We ran the RPA on the bulk modulus (on r2SCAN's orbitals) on Zr3NbC4 in R-3m, rhombohedral and found that its bulk modulus by the RPA is 253 GPa.